Computed values

amorphous BC:H (15 at.% B, 61 at.% C and 24 at.% H, 2.814 g/cm3)
functional: r²SCAN with HSE06's shift
remark: a learned potential made the glass; this method failed a lab check: refractive index
refractive index at 633 nm: 2.613

amorphous Sn38Ga33Zn29 oxide
functional: r²SCAN with HSE06's shift
remark: a learned potential made the glass
refractive index at 633 nm: 2.009

amorphous SiN1.222 (2.986 g/cm3)
functional: r²SCAN with HSE06's shift
remark: a learned potential made the glass; this method failed a lab check: refractive index
refractive index at 633 nm: 2.218

amorphous SiN:H (68 at.% Si, 14 at.% N and 18 at.% H, 2.015 g/cm3)
functional: r²SCAN with HSE06's shift
remark: a learned potential made the glass; this method failed a lab check: refractive index
refractive index at 633 nm: 3.389